La₃Mg₂In in Cmmm by DFT (r2SCAN) -> ΔE_hull 19 meV per atom, E_coh 3.24 eV per atom, density of states at the Fermi energy 1.04 per eV per atom, band-structure Sommerfeld coefficient γ_band 14.76 mJ/(mol K²), density 5.12 g/cc
ZrFeZn11 in C2/m by DFT (r2SCAN) -> ΔE_hull 37 meV per atom, E_coh 2.16 eV per atom, density of states at the Fermi energy 0.35 per eV per atom, band-structure Sommerfeld coefficient γ_band 10.8 mJ/(mol K²), density 7.66 g/cc
amorphous Fe73Co16B11 by DFT (r2SCAN) (remark: a learned potential made the glass) -> phonon entropy Sph (T = 300 K) 3.24 k_B per atom, zero-point energy 43.5 meV per atom
Y₃Al₂ in P4/mbm by DFT (r2SCAN) -> ΔE_hull 28 meV per atom, E_coh 4.28 eV per atom, density of states at the Fermi energy 0.79 per eV per atom, band-structure Sommerfeld coefficient γ_band 9.35 mJ/(mol K²), density 3.96 g/cc; vs expt.: Y3Al2 (phase not stated): density 4.101 g/cm³ (X-ray density)
DyMgSn in I4/mmm by DFT (r2SCAN) -> S_vib(50 K) 13.8 J/(mol K), S_vib(100 K) 42.6 J/(mol K), S_vib(200 K) 85.5 J/(mol K), S_vib(298 K) 113.4 J/(mol K), S_vib(600 K) 164.4 J/(mol K), S_vib(1000 K) 202.5 J/(mol K)
Y₇IrS₅ in Cmc2₁ by DFT (r2SCAN) -> ΔE_hull 2 meV per atom, E_coh 5.82 eV per atom, density of states at the Fermi energy 0.38 per eV per atom, band-structure Sommerfeld coefficient γ_band 11.6 mJ/(mol K²), density 5.52 g/cc, energy of formation including the spin-orbit interaction -1.918 eV per atom
V₁₅Mn in Cmmm by DFT (r2SCAN) -> ΔE_hull 9 meV per atom, E_coh 4.60 eV per atom, density of states at the Fermi energy 1.34 per eV per atom, band-structure Sommerfeld coefficient γ_band 50.4 mJ/(mol K²), density 6.46 g/cc
MoTcP₂ in P6̄m2 by r²SCAN, harmonic, at constant volume -> isochoric heat capacity at 298 K from r2SCAN harmonic lattice dynamics 84.4 J/(mol K)
La₁₁Cu₄Al₉ in Cmmm by DFT (r2SCAN) -> ΔE_hull 48 meV per atom, E_coh 4.15 eV per atom, density of states at the Fermi energy 0.60 per eV per atom, band-structure Sommerfeld coefficient γ_band 33.6 mJ/(mol K²), density 5.52 g/cc
BaCuSi₂P₃ in P2₁/m by DFT (r2SCAN) -> CV at 50 K 44.8 J/(mol K), CV at 100 K 85.4 J/(mol K), CV at 200 K 132.3 J/(mol K), CV at 298 K 151.9 J/(mol K), CV at 600 K 168.0 J/(mol K), CV at 1000 K 172.2 J/(mol K)
LaRuC2 in Amm2, on the lattice of LaCoC2 by PBEsol+DMFT -> coefficient of the T-linear term in the electronic heat capacity 4.984 mJ/(mol K²)
Nb₅V₂ in I4/mmm by DFT (r2SCAN) -> ΔE_hull 56 meV per atom, E_coh 5.90 eV per atom, density of states at the Fermi energy 1.11 per eV per atom, band-structure Sommerfeld coefficient γ_band 18.34 mJ/(mol K²), density 7.91 g/cc
CoMo in Pm-3m by PBEsol+DMFT (remark: not the ground state) -> coefficient of the T-linear term in the electronic heat capacity 27.90 mJ/(mol K²)
Zr₂HfGeO₈ in I4̄ by DFT (r2SCAN) -> directionally averaged linear coefficient of thermal expansion (CTE) at 300 K 5.973 ppm/°C, mean Gruneisen parameter ⟨γ⟩ (300 K) 1.413, isobaric heat capacity at 300 K 221.3 J/(mol K), entropy at 298.15 K 205.1 J/(mol K)
Y₆PtAs₂S₃ in C2/m by DFT (r2SCAN) -> ΔE_hull 41 meV per atom, E_coh 5.70 eV per atom, density of states at the Fermi energy 0.50 per eV per atom, band-structure Sommerfeld coefficient γ_band 14.2 mJ/(mol K²), density 5.86 g/cc, energy of formation including the spin-orbit interaction -1.944 eV per atom
Ca3PdAg2 in Cmmm by DFT (r2SCAN) -> ΔE_hull 28 meV per atom, E_coh 3.09 eV per atom, density of states at the Fermi energy 0.56 per eV per atom, band-structure Sommerfeld coefficient γ_band 7.92 mJ/(mol K²), density 5.14 g/cc